DFT results

bcc Li; r2SCAN meta-GGA; density of states within about 0.2 eV of the Fermi level: 0.436 states/eV per atom; mean Fermi velocity: 9.321 10⁵ m/s; shear modulus (Hill average): 4.24 GPa; Young's modulus (Hill average): 11.48 GPa; elastic constant C11: 14.07 GPa; elastic constant C12: 12.52 GPa; vs expt.: shear modulus = 4.24 GPa (bcc, 298 K), Young's modulus = 11.8 GPa, C11 = 13.5 GPa (bcc, 298 K), C12 = 11.44 GPa (bcc, single crystal, 298 K)
intermetallic ZrAg₂Zn [No. 225]; r2SCAN+rVV10; density of states within about 0.2 eV of the Fermi level: 0.342 states/eV per atom; mean Fermi velocity: 6.046 10⁵ m/s
CoCdAs [P4/nmm], (100) surface, 10.0 Å film; DFT (PBEsol); density of states within about 0.2 eV of the Fermi level: 0.785 states/eV per atom; largest spin moment on one atom: 0.004 μB
BaFe₂P₂ (barium iron phosphide) [No. 139]; DFT (PBE); density of states within about 0.2 eV of the Fermi level: 0.512 states/eV per atom